Computed values

Cu<sub>3</sub>Ir<sub>2</sub> (R-3m), (01-18) surface plane by GGA-PBEsol -> γ<sub>surf</sub> 2.18 J/m2
Rh<sub>2</sub>PrSi<sub>2</sub> (I4/mmm), (001) surface plane by r2SCAN meta-GGA -> γ<sub>surf</sub> 1.48 J/m2
Fe<sub>2</sub>Tc<sub>3</sub>Si<sub>3</sub> (P6<sub>3</sub>/mcm), (21-30) surface plane by r2SCAN meta-GGA -> γ<sub>surf</sub> 2.49 J/m2
SnPt<sub>2</sub>Li<sub>2</sub> (P-3m1), (11-22) surface plane by r2SCAN+rVV10 -> γ<sub>surf</sub> 0.87 J/m2
MoNb<sub>4</sub>Ge<sub>3</sub> (I4/mcm), (101) surface plane, 11.3 Å thick by HSE06 hybrid DFT (remark: doubtful: it includes the strain energy of another functional's geometry) -> γ<sub>surf</sub> 2.05 J/m2
CsSi(P2O7)F (P21), (100) surface, ending in O over F, O and Si by r2SCAN meta-GGA -> γ<sub>surf</sub> 0.58 J/m2
La3Ag2In4 (C2/m), (20-1) surface, ending in half a plane of La over Ag by r2SCAN meta-GGA -> γ<sub>surf</sub> 0.97 J/m2
B2 RuTa, (110) surface plane by r2SCAN meta-GGA -> γ<sub>surf</sub> 2.08 J/m2